First-principles data

Ti4Zn2N in Fd-3m
functional: r2SCAN meta-GGA
remark: metallic, and in good metals electrons carry most of the heat
K/G: 2.18
longitudinal sound velocity v_L: 6.59 km s⁻¹
shear-wave speed c_s: 3.52 km s⁻¹
average sound speed v_avg: 3.93 km s⁻¹
Debye temperature: 488 K
minimum phonon thermal conductivity: 1.3 W m⁻¹ K⁻¹

Au7GaSn2Sb2 in I4/mmm, recoil-free γ-ray resonance absorption by tin-119
functional: r2SCAN meta-GGA
isomeric shift of Sn referred to CaSnO3 or SnO2: 2.23 mm/s
Sn quadrupole splitting: 1.21 mm/s
V_zz at the Sn nucleus: -14.6 ×10²¹ V/m²
Sn-site field-gradient asymmetry parameter: 0.00

ordered Mg0.25Hg0.75S in P-43m, H interstitial
functional: the study of a defect (r2SCAN+rVV10, against HSE06's band edges)
ΔE_f of the defect at midgap under optimal growth conditions for its formation: 0.64 eV

Sr2ZnSn2OS6 in P-421m
functional: BLYP
formation energy per atom: -1.26 eV/atom

C3H5N9O4 in P21/m
functional: r2SCAN+rVV10 shifted to the HSE06 gap
static refractive index n(0): 1.96
ε_∞: 3.86
589 nm refractive index: 2.12
Δn (long-wavelength limit): 0.898
optical birefringence at 589 nm: 1.171
direct absorption onset at α = 1 μm⁻¹: 2.63 eV

Rb3TlTe2 in Ibam
functional: r2SCAN+rVV10
VBM-referenced center of mass of the occupied Te 5s partial DOS: -9.67 eV
number of electrons in occupied 5p states per Te atom: 5.0
VBM-referenced center of mass of the occupied Te 5p partial DOS: -1.22 eV

Ti2TaNb in F-43m
functional: r2SCAN meta-GGA
number of electrons in occupied 3d states per Ti atom: 2.8
titanium 3d band centre (filled states only, Fermi level at zero): -1.25 eV
number of electrons in occupied 5d states per Ta atom: 4.1
tantalum 5d band centre (filled states only, Fermi level at zero): -1.52 eV
number of electrons in occupied 4d states per Nb atom: 4.5
niobium 4d band centre (filled states only, Fermi level at zero): -1.59 eV

CaMg14VO16 in Pmmm
functional: r2SCAN+U
first-neighbor distance r(Mg–O): 2.00 Å
first-neighbor distance r(V–O): 2.07 Å
first-neighbor distance r(Ca–O): 2.14 Å

BaWTeO5F2 in P21/c, W on Te's site
functional: r2SCAN with HSE06 band edges
number of unpaired electrons in the +2 charge state: 0.00
number of unpaired electrons in the +1 charge state: 1
number of unpaired electrons in the 0 charge state: 0.00
number of unpaired electrons in the -1 charge state: 1
number of unpaired electrons in the -2 charge state: 0.00

Ni3Au2Al2 in R-3m
functional: r2SCAN meta-GGA
reflectance dip wavelength: 440 nm
reflectance at the dip minimum: 40 %

LiTaFeGe in F-43m
functional: r2SCAN meta-GGA
formation energy per atom: -0.18 eV/atom

TiCr3B8 in R3m, without spin polarization
functional: r2SCAN meta-GGA
modulus of elasticity in shear: 246 GPa
modulus of elasticity: 575 GPa